1. Tm2Tl3SbS6 (C2/m): r²SCAN+rVV10 atomic volume 25.1 Å3/atom
2. Ni2In3(0001) [P-3m1] grown on MoSi2(110) [I4/mmm]: r²SCAN+rVV10 separation work 2.14 J m⁻², shortest film–substrate distance 2.59 Å, contact potential difference Φ(film) − Φ(substrate) 0.185 eV
3. AuSbO3 (C2/m), H_i defect, chemical potentials set by the host's decomposition products: r²SCAN with HSE06 band edges (remark: further charges may be stable; The perfect crystal gains by a distortion that a defect or a carrier set off in another calculation, so it is probably unstable at 0 K, and these numbers are for the undistorted form) defect formation energy at the valence band maximum (q = +1) 0.93 eV
4. La5YS8 (I-4): r²SCAN+rVV10 (remark: 66% if the elements aren't told apart) Wulff area ratio A_{hkl}/A_total for the dominant form 22 %
5. GaHgCl (P-1): HSE06 hybrid DFT calculated energy band gap 0.00 eV
6. Y3Te2 (Pnma): r2SCAN meta-GGA magnetic moment 0.00 μB per atom
7. C9H11NO5 (P21): HSE06 hybrid DFT calculated smallest direct gap 5.94 eV, calculated E_g (with SOC) 5.91 eV
8. MnPbTl2Br6 (R-3): r²SCAN+U+rVV10 atomic volume 33.0 Å3/atom
9. InLa4Si3 (Pmm2): r2SCAN meta-GGA C44 36.1 GPa, C55 29.9 GPa, C66 65.6 GPa
10. B20 RuGe: r²SCAN+SOC (remark: The undoped crystal's own electrons and holes change the coefficient by 10 μV/K or more up to 10²⁰ per cm³ at 300 K, up to 10²¹ at 600 K and up to 10²¹ at 900 K, and the second set's often at heavier doping and lower temperature too. Those values, of which some even have their sign reversed, hang on the gap, and on giving electrons and holes the same relaxation time. HSE06 gives these bands a gap of 0.52 eV) S (undoped, 300 K) -60 μV/K, S (undoped, 600 K) -33 μV/K, S (undoped, 900 K) -12 μV/K
11. AlNi2Sc6 (Immm): r2SCAN meta-GGA 3d-projected electron count per Sc site in the occupied bands 1.8, occupied Sc 3d band center relative to the Fermi level -1.41 eV, 3d-projected electron count per Ni site in the occupied bands 8.9, occupied Ni 3d band center relative to the Fermi level -2.33 eV, 3p-projected electron count per Al site in the occupied bands 2.9, occupied Al 3p band center relative to the Fermi level -1.91 eV
12. Sn3InNi12 (P4/mmm): r2SCAN meta-GGA atomic volume 12.6 Å3/atom